First-principles data

| Crystal | Symmetry | Functional | Result |
|---|---|---|---|
| trigonal Ni2Pd7SbSn2 | P-3m1 | r²SCAN | volume of the conventional unit cell (Z = 1) 186.0 Å³ |
| rhombohedral niobium subnitride | R-3m | PET-OMat-S (machine-learned potential) | volume of the conventional unit cell (hexagonal axes, 9 atoms) 126.1 Å³ |
| monoclinic Ba8IrPt2 | C2/m | r²SCAN | volume of the conventional unit cell (Z = 2) 1037 Å³ |
| PaZr | Pmmn | r²SCAN | volume of the conventional unit cell 190.9 Å³; number of atoms in the cell 8 |
| Ga2AlP2Sb | P3m1 | r²SCAN | volume of the conventional unit cell 138.0 Å³; number of atoms in the cell 6; volume per atom 22.99 Å³ |
| PbSn3O8 | P-421m | r²SCAN | volume of the conventional unit cell 301.9 Å³; number of formula units Z 2 |
| orthorhombic Fe5Ni3PdPt | Amm2 | EAM (force field) | volume of the conventional unit cell (Z = 2) 238.6 Å³ |
| O2PdRh delafossite | - | OFR2 | volume of the conventional unit cell (hexagonal axes) 142.8 Å³; number of atoms in the cell 12; volume per atom 11.90 Å³ |
| orthorhombic Fe3MnN4 | Amm2 | MACE-MPA-0 (machine-learned potential) | volume of the conventional unit cell (16 atoms) 154.8 Å³ |
| tetragonal AgPdZr | P4/nmm | TM | volume of the conventional unit cell 107.3 Å³; number of formula units Z 2 |
| tetragonal AlCaLaO4 | I4mm | r²SCAN | volume of the conventional unit cell (Z = 2) 169.0 Å³ |
| tetragonal HfO6Pb2Ti | P4/mmm | r²SCAN | volume of the conventional unit cell 131.9 Å³; number of formula units Z 1 |
| beta-manganese(II) pyrovanadate | - | SevenNet-0 (machine-learned potential) | volume of the conventional unit cell (22 atoms) 295.2 Å³; volume per atom 13.42 Å³ |
| rhombohedral ClSb2Se | R-3m | r²SCAN+rVV10 | volume of the conventional unit cell (hexagonal axes, 24 atoms) 719.3 Å³ |
| rhombohedral ordered CdS0.5Te0.5 | R3m | GGA-PBE | volume of the conventional unit cell (hexagonal axes) 377.2 Å³; number of atoms in the cell 12 |
| MnFePt4Al2 | R-3m | GGA-PBEsol | volume of the conventional unit cell (hexagonal axes, Z = 3) 340.4 Å³; volume per atom 14.19 Å³ |
| Mg5S4Se | I4/mmm | SG4 | volume of the conventional unit cell (20 atoms) 356.0 Å³; volume per atom 17.80 Å³ |
| tetragonal lanthanum orthotantalate | P-4m2 | r²SCAN | volume of the conventional unit cell (Z = 1) 75.25 Å³ |
| CdZnSe2 | P3m1 | GGA-PBEsol | volume of the conventional unit cell (16 atoms) 404.7 Å³ |
| tetragonal Ba4O10Pb3 | I4/mmm | SevenNet-0 (machine-learned potential) | volume of the conventional unit cell (Z = 2) 590.4 Å³; volume per atom 17.37 Å³ |
| trigonal CdHgSe2 | P3_221 | r²SCAN+rVV10 | volume of the conventional unit cell 307.0 Å³; number of formula units Z 3 |
| orthorhombic Fe3Ge2Mo2W | Pmm2 | GGA-PBE | volume of the conventional unit cell (Z = 1) 111.3 Å³; volume per atom 13.92 Å³ |
| orthorhombic Co2Ge2Sr | Fmmm | GGA-PBEsol | volume of the conventional unit cell 337.9 Å³; number of atoms in the cell 20 |
| NbTa2C2 | R-3m | HSE | volume of the conventional unit cell (hexagonal axes, Z = 3) 190.0 Å³; volume per atom 12.67 Å³ |
| tetragonal BaN2Re | I-42d | r²SCAN | volume of the conventional unit cell (Z = 4) 268.6 Å³ |
| monoclinic AlGa3In2P6 | Cm | GGA-PBEsol | volume of the conventional unit cell (24 atoms) 527.7 Å³ |
| rhombohedral CdLaLuO6Si | R3 | GGA-PBEsol | volume of the conventional unit cell (hexagonal axes) 354.9 Å³; number of atoms in the cell 30; volume per atom 11.83 Å³ |
| cubic Laves phase CaPt2 | - | r²SCAN | volume of the conventional unit cell (24 atoms) 448.1 Å³; volume per atom 18.67 Å³ |
| cubic AgW3 | Fm-3m | GGA-PBEsol | volume of the conventional unit cell (16 atoms) 255.0 Å³ |
| cubic elemental iron | Fm-3m | GGA-PBEsol | volume of the conventional unit cell 39.53 Å³; number of atoms in the cell 4; volume per atom 9.882 Å³ |
| rhombohedral ordered W0.5Mo0.5 | R-3m | MACE-MPA-0 (machine-learned potential) | volume of the conventional unit cell (hexagonal axes) 98.00 Å³; number of atoms in the cell 6 |
| tetragonal Bi2GeMg | P4/mmm | r²SCAN | volume of the conventional unit cell (4 atoms) 103.6 Å³ |